crystal & symmetry & system & theory & cleavage energy [meV Å⁻²] & direction-averaged surface stress (tensile positive) [N/m] \\
\hline
monoclinic NiPSe3 & No. 12 & (001) surface plane, 3 Se termination above P & r2SCAN+rVV10 & 19.2 & 0.0 \\
rhombohedral TeSe2 & No. 166 & (0001) surface plane, Se termination above Te & r2SCAN+rVV10 & 13.2 & 0.0 \\